First-principles data

r2SCAN with HSE06 band edges predicts that Al on Ti's site in Ga4TiO8 [C2/m] (remark: further charges may be stable) has a ZPL energy for electron capture by the 0 charge state of 2.89 eV, a relaxation energy for electron capture in charge state 0 of 1.16 eV, a ⟨ħω⟩ (e⁻ capture, initial q = 0) of 59 meV, a S (Huang–Rhys, lower bound) for e⁻ capture at q = 0 of 19.7, a classical electron capture barrier for charge state 0 of 0.65 eV and a PL peak position for radiative electron capture by the 0 charge state of 1.73 eV.
r2SCAN with HSE06 band edges predicts that Nb on Zr's site in Zr3GeO8 [I-42m] (site 2a at 0 0 0) has a zero-phonon line for hole capture in charge state 0 of 3.39 eV, a Franck-Condon shift dFC for capture of a hole by a center of charge 0 of 0.77 eV, an average vibrational quantum for hole capture by a center of charge 0 of 73 meV, a lower-bound Huang-Rhys factor for capture of a hole by the defect with charge 0 of 10.6, a classical barrier for nonradiative hole capture in charge state 0 of 2.21 eV and a PL band maximum ħω_max for radiative capture of a VBM hole in charge state 0 of 2.61 eV.
r2SCAN+rVV10 with HSE06 band edges gives Pt_i in α-PtO2 [P63mc] (remark: further charges may be stable) a ZPL energy for electron capture by the +2 charge state of 1.99 eV, a relaxation energy for electron capture in charge state +2 of 0.22 eV, a ⟨ħω⟩ (e⁻ capture, initial q = +2) of 34 meV, a classical electron capture barrier for charge state +2 of 3.49 eV, a PL peak position for radiative electron capture by the +2 charge state of 1.77 eV and a PL FWHM (300 K, electron capture, initial charge +2) of 0.27 eV.
r2SCAN+rVV10 with HSE06 band edges predicts that interstitial Te in MgZnTe2 [I-42d] (remark: further charges may be stable) has a ZPL energy for electron capture by the +2 charge state of 2.44 eV, a relaxation energy for electron capture in charge state +2 of 0.92 eV, a PL peak position for radiative electron capture by the +2 charge state of 1.52 eV and a PL FWHM (300 K, electron capture, initial charge +2) of 0.52 eV.
r2SCAN with HSE06 band edges gives Sn_Te in alpha-TeO2 [P41212] (remark: further charges may be stable) a zero-phonon line for hole capture in charge state -1 of 2.31 eV, a Franck-Condon shift dFC for capture of a hole by a center of charge -1 of 1.09 eV, an average vibrational quantum for hole capture by a center of charge -1 of 47 meV, a lower-bound Huang-Rhys factor for capture of a hole by the defect with charge -1 of 23.4 and a PL band maximum ħω_max for radiative capture of a VBM hole in charge state -1 of 1.21 eV.
r2SCAN with HSE06 band edges gives P_i in monoclinic InAl2P3 [Cc] (remark: further charges may be stable) a ZPL energy for electron capture by the +1 charge state of 1.23 eV and a relaxation energy for electron capture in charge state +1 of 0.86 eV.
r2SCAN with HSE06 band edges predicts that As_Al in monoclinic Ca3Al2As4 [C2/c] (remark: further charges may be stable) has a zero-phonon line for hole capture in charge state -2 of 1.06 eV, a Franck-Condon shift dFC for capture of a hole by a center of charge -2 of 0.46 eV, an average vibrational quantum for hole capture by a center of charge -2 of 21 meV, a lower-bound Huang-Rhys factor for capture of a hole by the defect with charge -2 of 22.0, a classical barrier for nonradiative hole capture in charge state -2 of 0.19 eV and a PL band maximum ħω_max for radiative capture of a VBM hole in charge state -2 of 0.60 eV.
r2SCAN with HSE06 band edges gives interstitial Al in delafossite AgAlO2 [R-3m] (remark: further charges may be stable) a ZPL energy for electron capture by the +2 charge state of 1.65 eV, a relaxation energy for electron capture in charge state +2 of 0.46 eV, a ⟨ħω⟩ (e⁻ capture, initial q = +2) of 49 meV, a classical electron capture barrier for charge state +2 of 0.78 eV, a PL peak position for radiative electron capture by the +2 charge state of 1.20 eV and a PL FWHM (300 K, electron capture, initial charge +2) of 0.41 eV.